DFT results

| Compound | Functional | Remark | Cahill minimum lattice thermal conductivity at room temperature [W/m-K] | High-temperature limit of the Cahill-Pohl minimum thermal conductivity [W/m-K] | Longitudinal wave velocity [km/s] | Transverse elastic wave velocity [km/s] |
|---|---|---|---|---|---|---|
| amorphous Hf₀.₆₆Si₀.₂₅Al₀.₀₉O₁.₉₅₅ | r2SCAN+rVV10 | a learned potential made the glass | 0.92 | 1.0 | 4.82 | 2.51 |